Mo₂Rh₂Pt₅ in C2/m, No. 12 by PET-OMat-S (machine-learned potential) -> unit cell volume (Z = 2) 272.1 Å³
MgAlB₄ in P6/mmm, No. 191 by r2SCAN -> conventional cell volume (Z = 1) 53.28 Å³
InAlPAs in R3m by LDA -> volume of the unit cell (hexagonal axes) 281.1 Å³, number of formula units Z 3
Cr3MoB4 in Cm by PBEsol -> unit cell volume (Z = 2) 139.3 Å³
Sb₃TeS₂ in P3̄m1, No. 164 by r²SCAN+rVV10 -> unit cell volume 333.0 Å³, number of formula units Z 2
LiScTe2 in R3m by PBEsol -> unit cell volume (hexagonal axes, 12 atoms) 388.6 Å³, volume per atom 32.38 Å³
NiAl₇ in I4/mmm, No. 139 by HSE06 -> unit-cell volume (16 atoms) 241.0 Å³
WSe₃ in P2₁/c, No. 14 by PBEsol -> unit-cell volume 360.4 Å³, number of atoms in the cell 16, volume per atom 22.53 Å³